Ag(AsF6)F (space group Imma)
functional: DFT-r2SCAN
largest phonon frequency in the Brillouin zone: 770 cm-1
highest LO phonon frequency at Γ: 770 cm-1

triclinic TaP₄S₅Cl₅ (space group P1̄)
functional: r2SCAN+rVV10
distance to the convex hull: 0.0 meV per atom
E_coh per atom: 3.75 eV/atom
ρ_calc: 2.86 g/cm^3
ΔHf (incl. SOC): -0.783 eV/atom

trigonal PbCoPuO₆ (space group P3̄1c)
functional: r2SCAN+U shifted to the HSE06 gap
calculated onset–gap separation (E_onset − E_gap): 0.08 eV
direct absorption onset at α = 10 μm⁻¹: 2.56 eV
direct contribution to the absorption coefficient at 589 nm: 0.00 per μm
η_max of an ideal 0.5 μm thick solar cell (direct transitions only): 14.5 %

tetragonal lanthanum copper oxyselenide (102) on a cubic copper(I) iodide (110) substrate
functional: r2SCAN+rVV10 with HSE06 band edges
valence band discontinuity ΔEv (positive if higher in LaCuOSe): 0.0502 eV
conduction band discontinuity ΔEc (positive if higher in LaCuOSe): 0.118 eV

hexagonal Ta₂V₃Si (space group P6₃/mmc)
functional: PBEsol+SOC
ρ (I ∥ a) at 300 K: 78 μΩ·cm
electrical resistivity along the c axis at 300 K: 52 μΩ·cm

413 MAX phase AlTi₄N₃(0001)/cubic SiGe(110)
functional: r2SCAN+rVV10 with HSE06 band edges
remark: this method failed a lab check: a barrier's change between two metals on one substrate
barrier height ΦBn: 0.64 eV
barrier height ΦBp: 0.37 eV

monoclinic Zr₂Ti₃Co₄ (space group P2₁/c)
functional: DFT-r2SCAN
Zr 4d PDOS per atom integrated over occupied states: 3.1
occupied Zr 4d band center relative to the Fermi level: -2.10 eV
Ti 3d PDOS per atom integrated over occupied states: 3.0
occupied Ti 3d band center relative to the Fermi level: -2.05 eV
Co 3d PDOS per atom integrated over occupied states: 7.9
occupied Co 3d band center relative to the Fermi level: -1.98 eV

monoclinic C₈H₆S₂ (space group P2₁/c)
functional: r2SCAN+rVV10
m* of holes at 2° from the c-axis: 2.5 mₑ
m*h,b: 3.9 mₑ
hole mass 2° off the bc-plane normal: 16 mₑ

rhombohedral Rb₃Tb₃ZrS₈ (space group R3̄m)
functional: DFT-HSE06
remark: 4f levels left out
calculated minimum direct band gap: 2.72 eV

Y3Mg2 (space group P4/mmm)
functional: DFT-r2SCAN
first-neighbor distance r(Y–Mg): 3.30 Å
shortest Y–Y bond length: 3.55 Å

TiV2C3 (space group C2/m)
functional: r2SCAN with the coupling to phonons
electronic specific heat coefficient γ calculated with r2SCAN: 10.96 mJ/(mol K²)

orthorhombic NaSe₃ (space group Imm2)
functional: DFT-PBEsol
bulk modulus B0: 20 GPa

orthorhombic FrGdZnS₃ (space group Cmcm)
functional: r2SCAN+rVV10
first-neighbor distance r(Zn–S): 2.30 Å
first-neighbor distance r(Gd–S): 2.76 Å
first-neighbor distance r(Fr–S): 3.58 Å

tetragonal Li₂Hg₂In (space group P4/mbm)
functional: DFT-r2SCAN
average atomic basin volume of lithium from Bader analysis: 3.8 Å³
average atomic basin volume of mercury from Bader analysis: 32.1 Å³
average atomic basin volume of indium from Bader analysis: 28.3 Å³

hexagonal Sc₆MnIn₂ (space group P6̄2m)
functional: DFT-r2SCAN
d ln M/d ln V: 0.52
bulk modulus B: 66.0 GPa

triclinic C₄H₁₂F₄O₂Se₂Sn₂ (space group P1̄)
functional: rVV10
cell volume per atom: 11.9 Å3/atom